DFT results

Zr2WSi2 (P4/mbm) was studied in r2SCAN meta-GGA, where its shear modulus of elasticity equals 117 GPa and its Young's modulus of elasticity equals 289 GPa.

intermetallic Mg₄AuIn₂ (I4/mmm) was studied in r2SCAN meta-GGA, where its phonon energy ħω below which 50% of the resistivity ρ(77 K) arises equals 9.7 meV.

Within DFT (PBEsol), a neutral Al interstitial (Alᵢ) in Al₈PAs₅Sb₂ (Pm) (48-atom cell, from the pure elements) (remark: doubtful) is found to have an E_f of 2.43 eV.

Within r2SCAN meta-GGA, caesium niobate (P2₁/c) is found to have an avg. on-site spring constant k of Cs of 38 N/m, an avg. on-site spring constant k of Nb of 557 N/m and an avg. on-site spring constant k of O of 211 N/m.

Within r2SCAN meta-GGA, YPd2Ge2 (P4/nmm) is found to have a Bader volume averaged over Y sites of 16.1 Å³, a Bader volume averaged over Pd sites of 20.2 Å³ and a Bader volume averaged over Ge sites of 17.5 Å³.

Within HSE06 hybrid DFT, NiCuGe₃O₈ (Cm) is found to have a maximum spin magnetic moment on a single atom of 1.741 Bohr magnetons.

intermetallic Mg₂Ag₆Zn₃ (C2/m) was studied in r2SCAN meta-GGA, where its R(450 nm) equals 70 %, its R(550 nm) equals 67 %, its R(633 nm) equals 75 % and its R(650 nm) equals 76 %.

Within HSE06 hybrid DFT, zirconium monosulfide(100) surface (P4/nmm) (8.9 Å film) is found to have a calculated electronic band gap of 0.00 eV. When bulk ZrS (NaCl type, Fm-3m) is measured, the band gap is 0 eV (a metal, no gap).